At the r2SCAN+rVV10, without spin-orbit coupling, over all directions level, tetragonal Sr$_{3}$GeO$_{5}$ in I4cm shows a mean electron effective mass of 0.42 electron masses. At the r2SCAN meta-GGA level, Y7Al in Fm-3m shows an interband ε2 (0.5 eV) of 101, an interband ε2 (0.75 eV) of 57, an interband ε2 (1 eV) of 34, an interband ε2 (1.25 eV) of 34, an interband ε2 (1.5 eV) of 25 and an interband ε2 (2 eV) of 12. At the r2SCAN meta-GGA level, tetragonal Pd$_{7}$SnSb$_{2}$As$_{2}$ in I4/mmm shows a plasma frequency of 4.32 eV, a rms Fermi velocity of 7.25 ×10⁵ m/s, a resistivity times mean free path of 20.5 ×10⁻¹⁶ Ω m², a lowest plasma frequency of 1.15 eV, a highest plasma frequency of 5.23 eV and a resistivity times mean free path along best axis of 14.2 ×10⁻¹⁶ Ω m². According to r2SCAN meta-GGA, monoclinic Yb$_{4}$YO(BO$_{3}$)$_{3}$ in Cm has a mean Bader charge (Yb) of 1.66 e, a mean Bader charge (Y) of 2.24 e, a mean Bader charge (B) of 2.38 e and a mean Bader charge (O) of -1.60 e. At the HSE06 hybrid DFT level, tetragonal Ba$_{3}$SiO$_{5}$ in I4/mcm shows a computed least direct gap of 5.04 eV. According to r2SCAN meta-GGA, CuInSeS in R3m has a mean on site force constant (Cu) of 63 N/m, a mean on site force constant (In) of 125 N/m, a mean on site force constant (Se) of 134 N/m and a mean on site force constant (S) of 113 N/m. At the r2SCAN meta-GGA level, orthorhombic Y$_{6}$Au$_{2}$Al in Immm shows a unscreened plasma energy of free electrons of 1.69 eV, a lowest plasmon of 12.23 eV, a plasmonic quality −ε1/ε2 at 633 nm of 0.37, a sunlight absorbed by an opaque piece of 42 %, a daylight through a 10 nm film of 34 % and a width of hyperbolic range of 0.00 eV. According to r2SCAN+rVV10, orthorhombic BaLaAgTe$_{2}$Se in Cmcm has a shear modulus of 24.2 GPa, a Young's modulus of 60.9 GPa, a Poisson ratio of 0.26, a density of 6.24 g/cm³, a hydrostatic bulk modulus of 42.3 GPa and a universal anisotropy index of 0.24. At the r2SCAN meta-GGA level, tetragonal Ba$_{5}$Er$_{8}$Zn$_{4}$O$_{21}$ in I4/m shows a shear modulus of 65.2 GPa, a Young's modulus of 169 GPa, a Poisson ratio of 0.30, a density of 8.27 g/cm³, a hydrostatic bulk modulus of 137 GPa and a universal anisotropy index of 0.62. According to r2SCAN meta-GGA, rhombohedral NaBaSc(BO$_{3}$)$_{2}$ in R-3 has a quadrupole coupling size (Ba) of 56.6 MHz and a highest NQR line (Ba) of 28.3 MHz. At the r2SCAN with spin–orbit coupling level, conduction electrons in rutile MgF$_{2}$ shows a Seebeck coefficient at 900 K (doping 1e+18 per cm³) of -556 μV/K, a Seebeck coefficient at 900 K (doping 1e+19 per cm³) of -359 μV/K and a Seebeck coefficient at 900 K (doping 1e+20 per cm³) of -174 μV/K. According to r2SCAN with HSE06 band edges, the interface between crystalline Mo and a-Al$_{2}$O$_{3}$, with 4.5 O/nm² at the interface (remark: a learned potential made the glass; doubtful) has a hole barrier of 3.792 eV. At the LAK level, monoclinic ZrS$_{3}$ in P2$_{1}$/m shows a volume of 22.2 Å³ per atom. According to r2SCAN meta-GGA, rhombohedral SrIn$_{2}$SnO$_{6}$ in R-3 (under biaxial strain of +0.5% in the (0001) plane) (remark: doubtful) has a hole mass (harmonic mean over directions) of 2.394 m_e. At the r2SCAN+rVV10 level, the neutral germanium vacancy in trigonal Bi$_{4}$GeTe$_{7}$ in P-3m1 (Ge-rich growth conditions) shows a unrelaxed formation energy of 0.86 eV and a change of net moment of 0.0 μB. At the r2SCAN meta-GGA level, tetragonal GdRuRhGe$_{2}$ in I-4m2 shows a magnetisation of 0.95 T and a spin polarisation at Fermi level of -5 %.